Simulation summary

Ba2GeSb4S10 (P4_2/mbc), vacancy on the sulfur sublattice (V_S), 16i, frac. coords. 0.02 0.32 0.13, growth conditions minimizing the defect's E_form / r2SCAN+rVV10 with HSE06 band edges (remark: further charges may be stable) / formation energy (charge +2, Fermi level at VBM) -0.40 eV / formation energy (charge +1, Fermi level at VBM) 0.27 eV / formation energy (charge 0, Fermi level at VBM) 0.82 eV
LaScZn10 (Pmmm) / r²SCAN / G-modulus 48.5 GPa / Young's modulus 123 GPa / Poisson ratio 0.27 / ρ 6.93 g/cm3 / K 87.8 GPa / universal anisotropy index A^U 0.40
Rh-Cd-Hg compound Rh2CdHg3 (Cmmm), -3% [010] uniaxial strain / PBEsol+DMFT / largest persistent d-electron local moment in the paramagnet 0.057 Bohr magnetons / maximum equal-time d-shell moment 1.065 Bohr magnetons / mass enhancement m*/m 1.141
C12H12F6N2O4Si (P2_1/c) / r2SCAN+SOC / electronic band gap at the r2SCAN+SOC level 3.56 eV
Ca-Ag compound Ca3Ag8 (Im-3m) / r²SCAN / interband ε2 at 3 eV 2.6 / interband ε2 at 5 eV 3.9
La-Zn-Al compound La2Zn3Al5 (Ibam) / r²SCAN / reflectivity at 450 nm 60 % / reflectivity at 550 nm 58 % / reflectivity at 633 nm 59 % / reflectivity at 650 nm 58 %
tetragonal barium peroxide / HSE / theoretical smallest direct gap 3.84 eV / theoretical band gap with SOC 3.83 eV
SnLi4SiO6 (C2) / r²SCAN / nearest-neighbour bond length d(Si–O) 1.81 Å / nearest-neighbour bond length d(Li–O) 1.97 Å / nearest-neighbour bond length d(Sn–O) 2.05 Å
Ca-La-Al compound CaLa3Al8 (R3m) / r²SCAN / Vzz(Ca) 0.13 ×10²¹ V/m² / Ca-site field-gradient asymmetry parameter 0.00 / abs(CQ) for Ca 0.131 MHz / highest-frequency Ca NQR line 0.028 MHz
Bi3Rh3O11 (bismuth rhodium oxide) (P-3m1) / Meep, on r2SCAN / wire-grid polarizer extinction ratio at 248 nm 40.9 dB / pass-axis transmittance of the wire grid at 248 nm 42 %
TlGdS2 (thallium gadolinium sulfide) (P6_3/mmc) / r2SCAN+rVV10 / modulus of the Gd atomic spin moment with SO coupling 6.94 Bohr magnetons
In2AsSe (P4/mmm) / r²SCAN / Re(ε) at 633 nm 7.7 / ε″(633 nm) 12
L11 NiCu (R-3m) / r²SCAN (remark: doubtful) / total magnetic moment per atom 0.21 μB/atom
B3 beryllium selenide, (111) plane strained biaxially by -3%, remaining dimensions unchanged / GLLB-SC / me* 0.34 m_0
Ag2Cr3TaS8 (R-3m), neutral Cr-on-Ag antisite, 28-atom cell / GGA-PBEsol (remark: doubtful: the moment doesn't fit the electron count, so bands are partly filled on this k-mesh) / theoretical E_gap (HOMO-LUMO) 0.000 eV
crystalline Re3Mo/a-Al2O3 interface, with 7 interfacial O atoms per nm² / r²SCAN (remark: a learned potential made the glass) / vacuum work function of the electrode cleaved from the insulator 5.428 eV / work of adhesion Wad for rigid separation 1.369 J m-2
MgNa4TeO6 (C2), antimony-on-tellurium substitution (Sb_Te) / HSE (remark: further charges may be stable) / E(+/0) - E_VBM 0.80 eV / donor ionization energy (+/0) 3.80 eV / acceptor ionization energy (0/-) 1.34 eV / E_CBM - E(0/-) 3.26 eV
K2Cu(CO3)2 (Fdd2), (100) surface, ending in O over KCO, O and Cu, from the bulk band edges / r²SCAN / surface ionization potential (IP) 5.44 eV
Ca5Pd2Sn (I4/mcm) / r²SCAN / formation enthalpy -0.67 eV/atom
Hf-Rh-Pt-Zn compound HfRhPtZn (I-4m2) / r²SCAN / density of states at the Fermi level with spin-orbit coupling 0.26 per eV per atom / E_coh (SOC) 5.41 eV/atom
disilicon dinitride oxide (Si2ON2) (Cmc2_1), N 1s core level, reference: TiN, in space group 225 / r²SCAN / core-electron binding energy (CEBE) measured from the VB top 396.10 eV / shift in binding energy -1.07 eV / initial-state component of the XPS chemical shift -3.28 eV / BE shift due to core-hole screening 2.21 eV
NiO(100) on a cubic C(100) substrate / r2SCAN+rVV10 / shortest distance across the interface 1.43 Å
NbNaO2F2 (P2_1/c), (10-1) face, top layer a half-occupied layer of F, then a half-occupied layer of F and O, from the bulk band edges / r²SCAN / surface EA 4.78 eV
CoLaBN (P4/nmm) / r2SCAN+rVV10 / volume 12.7 Å3/atom
Sc-Cu-Ga compound ScCu5Ga2 (P4/mmm) / r²SCAN / unscreened Drude plasma energy 5.04 eV / smallest eigenvalue of the unscreened plasma frequency tensor 4.54 eV / lowest plasmon energy 14.13 eV / −ε′/ε″ (633 nm) 0.53 / solar-weighted absorptance of an optically thick sample 39 % / T_lum (film thickness 10 nm) 32 %
Cr(NH3)F3 (Aem2) / HSE / maximum absolute site-projected moment within Cr spheres 2.41 Bohr magnetons
Zr3Rh9Sn3Si2 (zirconium rhodium tin silicide) (P-62m) / r²SCAN / mean net atomic charge of Zr from Bader analysis 1.80 e / mean net atomic charge of Rh from Bader analysis -0.94 e / mean net atomic charge of Sn from Bader analysis 0.56 e / mean net atomic charge of Si from Bader analysis 0.68 e
Eu(SeO3)Cl (Pnma) / r²SCAN / maximum integrated spin magnetization within an atomic sphere 5.95 Bohr magnetons / altermagnetic stabilisation energy, min E_other − min EAM -21 meV per magnetic atom
B20-type manganese monogermanide, u: 6.4, double counting: fixed, bands: r2scan, kelvin: 600 / r2SCAN+DMFT at 600 K with U = 6.4 eV and a fixed double counting / magnetic-ion contribution to the states at the poorer edge of the DMFT gap (0 if there is no gap or a wide band sets it) 0.00 %
Nb-Co-Ni-Rh compound NbCoNiRh (Pmmm) / r²SCAN / intraband plasma frequency 3.74 eV / Fermi velocity vF (rms) 4.74 ×10⁵ m/s / product of electrical resistivity ρ and carrier mean free path λ 18.6 ×10⁻¹⁶ Ω m² / lowest plasma frequency ωp 3.38 eV / largest principal plasma frequency 3.97 eV / ρλ product along the best axis 17.0 ×10⁻¹⁶ Ω m²
Ta2CSe2 (P-3m1) / HSE / theoretical band gap with SOC 0.00 eV
Fe6C3N2 (R-3m), at 6 GPa / GGA-PBEsol / volume 8.7 Å3/atom